Simulation summary

We ran r²SCAN on Sc₂Mn₄Co₃C₃ in #15 and found that its nearest-neighbour bond length d(Mn–C) is 1.94 angstrom, its nearest-neighbour bond length d(Sc–C) is 2.25 angstrom and its distance between nearest cobalt atoms is 2.53 angstrom.
We ran r²SCAN on YAl11 in I41/amd and found that its real part of the dielectric function at 633 nm is -44 and its imaginary relative permittivity (2nk) at 633 nm is 27.